Calculated properties

PET-OMat-S (machine-learned potential) predicts that Au4 In3 Sb1 in I4/mmm has a unit-cell volume (Z = 2) of 380.4 Å³. HISS+SOC predicts that Ca4 Cd1 S6 Sr1 in C2/m has a unit-cell volume (Z = 2) of 558.1 Å³ and a volume per atom of 23.25 Å³. r2SCAN meta-GGA gives Ag1 Au5 Cd2 in I4/mmm a unit-cell volume (Z = 2) of 288.0 Å³. DFT-LDA predicts that 8H-zinc sulfide in P6₃mc has a unit-cell volume (Z = 8) of 303.3 Å³. r2SCAN meta-GGA predicts that L12 CrPt₃ has a unit-cell volume of 59.28 Å³ and a number of formula units Z of 1. PBE0 gives Ge7S5SeTe in R3m (remark: doubtful: it relaxed to a cell whose proportions differ from the given one's by over 8%) a unit-cell volume (hexagonal axes) of 945.8 Å³ and a number of formula units Z of 3. r2SCAN meta-GGA predicts that MnPt2Be in P4/mmm has a unit-cell volume of 51.96 Å³ and a number of formula units Z of 1. r2SCAN meta-GGA predicts that NbVW in P-3m1 has a unit-cell volume (Z = 2) of 94.02 Å³. DFT-LDA gives Ge1 Mo6 Sn1 in Pm3̄ a unit-cell volume of 121.4 Å³ and a number of formula units Z of 1. PBE+U gives K2 O8 Rb1 V3 in P3̄m1 a unit-cell volume (Z = 1) of 221.1 Å³. BLYP predicts that KScO2 in R-3m has a unit-cell volume (hexagonal axes, Z = 3) of 173.2 Å³ and a volume per atom of 14.44 Å³. CHGNet 0.3.0 (machine-learned potential) gives rutile hafnium oxide in P4₂/mnm a unit-cell volume (Z = 2) of 76.33 Å³ and a volume per atom of 12.72 Å³. MEAM (force field) predicts that Co1 Mn2 Ni1 in P2/m has a unit-cell volume of 46.39 Å³ and a number of formula units Z of 1. PET-OMat-S (machine-learned potential) predicts that HfWPt4 in Pmmm has a unit-cell volume of 97.19 Å³, a number of formula units Z of 1 and a volume per atom of 16.20 Å³. r2SCAN+rVV10 gives Ag1 Au1 Te1 in I4₁22 a unit-cell volume of 1168 Å³ and a number of atoms in the cell of 48. SevenNet-0 (machine-learned potential) predicts that LiPd2BiO4 in P4/nmm has a unit-cell volume (Z = 2) of 216.6 Å³.